Crystal; Space group; System; Functional; Remark; Result
Ni2PtP; Cmcm; -; r2SCAN; -; electronic density of states at the Fermi level N(EF) 0.38 per eV per atom
tetragonal LaPd₅InP₂; P4/mmm, #123; -; r2SCAN; metallic, and in good metals electrons carry most of the heat; "Pugh's ratio B/G 3.25; longitudinal acoustic velocity 4.65 km s⁻¹; vt 2.17 km s⁻¹; mean acoustic wave velocity 2.44 km s⁻¹; Debye temperature 284 K; κ_min 0.76 W m⁻¹ K⁻¹"
rhombohedral SrAlGaB₂O₇; R3, #146; biaxially strained by -3% in the (0001) plane; r2SCAN0; -; volume 13.6 Å3/atom
hexagonal Na₃Li₂Co₃N₃; P6̄2m, #189; -; r2SCAN; -; largest spin magnetic moment in an atom-centered sphere 1.64 μ_B